Calculated properties

formula	space group	case	method	remark	result
In4Sb3Se	Pmm2	on the lattice of Sc4Sb3Se	AM05	-	density of states within about 0.2 eV of the Fermi level 0.381 states/eV per atom
SrCaNI	No. 187	P3m1 configuration, 100% heteroatomic pairs	DFT (PBEsol)	-	energy relative to the P63mc order 0.231 meV/atom
C6H18Cl4MnN2	No. 14	-	r2SCAN+rVV10	has imaginary modes; without LO-TO splitting	highest zone-center phonon 3267 cm-1
WGeSi	No. 107	-	HISS	-	bulk modulus 233 GPa
BOS	No. 1	-	r2SCAN+rVV10	-	bulk modulus 36 GPa
YSi2(001) (I4_1/amd)/HfSiS(001) (P4/nmm) stack	-	-	r2SCAN+rVV10	-	work of separation 0.44 J/m²; shortest distance across 2.81 Å; contact potential -0.31 eV
BaMoF5	No. 15	-	r2SCAN+U	-	largest spin moment within a sphere 1.71 μB; mean spin splitting in the top 1 eV of filled states 0.009 eV; mean spin splitting in the bottom 1 eV of empty states 0.008 eV; best other order less best altermagnet 0.0 meV per magnetic atom
Lu2TiO5	No. 62	T = 600 K	r2SCAN meta-GGA	-	median free path (heat carriers) 30 nm; median speed (heat carriers) 2.8 km/s; median lifetime (heat carriers) 9.9 ps